Simulation summary

Calculations on simple cubic silicon with r2SCAN yield a volume of the conventional unit cell of 16.12 Å³ and a number of atoms in the cell of 1.
Calculations on SrAgSeBr in #166 with r2SCAN+rVV10 yield a volume of the conventional unit cell (hexagonal axes) of 686.9 Å³, a number of formula units Z of 6 and a volume per atom of 28.62 Å³.
With PBEsol, we obtain for CrAu5As in #123 (remark: not the ground state) a volume of the conventional unit cell (Z = 1) of 125.2 Å³.
With r2SCAN, we obtain for SrRuRhAs2 in I-4m2 a volume of the conventional unit cell (Z = 2) of 200.7 Å³.
With r2SCAN, we obtain for MgZn5Se2Te4 in #156 a volume of the conventional unit cell of 327.6 Å³ and a number of atoms in the cell of 12.
Calculations on Li3Cu2FeO6 in #12 with r2SCAN+U yield a volume of the conventional unit cell (24 atoms) of 210.2 Å³.
With r2SCAN+rVV10, we obtain for CuZnAsSe4 in #82 a volume of the conventional unit cell of 316.5 Å³ and a number of atoms in the cell of 14.
With r2SCAN, we obtain for NiCu3 in #123 a volume of the conventional unit cell of 44.54 Å³, a number of formula units Z of 1 and a volume per atom of 11.13 Å³.
With r2SCAN, we obtain for Ir2Si in #62 a volume of the conventional unit cell of 161.4 Å³ and a number of formula units Z of 4.
Calculations on KNaHgF6 in #149 with SOGGA yield a volume of the conventional unit cell of 162.3 Å³ and a number of formula units Z of 1.
With r2SCAN, we obtain for GeMoO4 in I41md a volume of the conventional unit cell (Z = 4) of 250.1 Å³ and a volume per atom of 10.42 Å³.
With rev-vdW-DF2, we obtain for Co2SbAsS2 in P21 a volume of the conventional unit cell (Z = 2) of 185.3 Å³.